Computed values

r²SCAN run on tetragonal GaAlSb2 in P-4m2 finished: unit-cell volume = 116.9 Å³, number of formula units Z = 1
PET-OMAD-S (machine-learned potential) run on rhombohedral PbHfO3 in R3c finished: cell volume (hexagonal axes, 30 atoms) = 416.8 Å³
MACE-MPA-0 (machine-learned potential) run on cubic OsMnCoSi in F-43m finished: cell volume (Z = 4) = 195.7 Å³
GFN1-xTB (tight binding) run on trigonal W3MoSSe7 in P3m1 finished: unit cell volume = 225.4 Å³, number of formula units Z = 1, volume per atom = 18.78 Å³
r²SCAN run on KNa3Rh2O6 in C2/m finished: cell volume V = 284.6 Å³, number of atoms in the cell = 24, volume per atom = 11.86 Å³
PET-OMAD-S (machine-learned potential) run on tetragonal TiNbCN in I-4m2 finished: unit-cell volume (Z = 4) = 164.2 Å³
r²SCAN run on orthorhombic MgPdIr2O6 in Cmmm finished: volume of the conventional unit cell (20 atoms) = 223.2 Å³, volume per atom = 11.16 Å³
PBE+D3(BJ) run on hexagonal MoSeTe in P6_3mc finished: volume of the unit cell (6 atoms) = 130.7 Å³
r²SCAN run on orthorhombic CdSi2O5 in Pbam finished: cell volume (Z = 4) = 304.0 Å³, volume per atom = 9.500 Å³
r²SCAN run on trigonal C2Ge7Si3 in P3m1 finished: unit cell volume = 219.8 Å³, number of formula units Z = 1
r²SCAN run on Zn2Al3GaSe8 in R-3m finished: cell volume V (hexagonal axes) = 896.7 Å³, number of atoms in the cell = 42, volume per atom = 21.35 Å³
r²SCAN run on monoclinic NiAgRuCu2Al5 in Cm finished: cell volume V (20 atoms) = 287.1 Å³
r2SCAN+rVV10 run on tetragonal ZrPSe in P4/nmm finished: unit cell volume (Z = 2) = 117.4 Å³
AM05 run on ZrP in R3m finished: unit-cell volume (hexagonal axes) = 216.8 Å³, number of formula units Z = 6
GGA-PBEsol run on monoclinic Ga2SiSe in Cm finished: unit cell volume (Z = 2) = 187.1 Å³
optB88-vdW run on cubic TiIr7 in Fm-3m finished: unit-cell volume (32 atoms) = 467.4 Å³
MACE-MPA-0 (machine-learned potential) run on monoclinic BaN3Br in P2_1/m finished: volume of the unit cell (10 atoms) = 215.5 Å³, volume per atom = 21.55 Å³
HSE06+D3(BJ) run on rhombohedral ThOHI in R-3m finished: unit cell volume (hexagonal axes, Z = 6) = 451.2 Å³
GGA-PBEsol run on trigonal Hg2SnF6 in P-31m finished: cell volume V (Z = 1) = 154.4 Å³, volume per atom = 17.16 Å³
r²SCAN run on tetragonal PtAu in P4/mmm finished: unit-cell volume (Z = 1) = 32.67 Å³, volume per atom = 16.34 Å³
SevenNet-l3i5 (machine-learned potential) run on rhombohedral TiZr2Zn in R-3m finished: volume of the unit cell (hexagonal axes, 12 atoms) = 237.1 Å³, volume per atom = 19.76 Å³
r2SCAN+rVV10 run on monoclinic TlCeCoS3 in P2_1/m finished: unit cell volume = 304.1 Å³, number of atoms in the cell = 12, volume per atom = 25.34 Å³
r²SCAN run on rhombohedral Pt7MoN16 in R-3 finished: unit cell volume (hexagonal axes, Z = 3) = 684.7 Å³
GGA-PBE run on tetragonal In2PAs in P-4m2 finished: unit cell volume (4 atoms) = 111.5 Å³, volume per atom = 27.88 Å³
Stillinger-Weber (force field) run on Cd2Hg2SSe2Te in Amm2 finished: unit cell volume = 455.9 Å³, number of atoms in the cell = 16
r2SCAN+rVV10 run on triclinic CaBi6O4(PO4)4 in P-1 finished: unit-cell volume (Z = 1) = 410.4 Å³
GGA-PBEsol run on monoclinic Y4Sc2C3 in C2/m finished: unit cell volume (Z = 2) = 372.4 Å³, volume per atom = 20.69 Å³
r2SCANh run on PdIn7V7O28(SO4) in P1 finished: unit cell volume = 639.8 Å³, number of formula units Z = 1, volume per atom = 13.33 Å³
r²SCAN run on monoclinic Y2Bi2O7 in P2_1 finished: volume of the unit cell = 640.2 Å³, number of formula units Z = 4
SevenNet-0 (machine-learned potential) run on rhombohedral KLiNb2O6 in R32 finished: volume of the conventional unit cell (hexagonal axes) = 377.6 Å³, number of formula units Z = 3
GGA-PBE run on cubic Na3CuBr4 in P-43m finished: unit cell volume = 259.5 Å³, number of formula units Z = 1
r2SCAN+D4 run on CuHgSCl in P2/m finished: cell volume V (16 atoms) = 351.8 Å³, volume per atom = 21.99 Å³